DFT results

| Crystal | Space group | Theory | Conventional cell volume [Å³] | Number of formula units Z | Volume per atom [Å³] |
|---|---|---|---|---|---|
| zinc metaborate (ZnB2O4) | C2/c | PET-OMat-S (machine-learned potential) | 238.5 | 4 | 8.518 |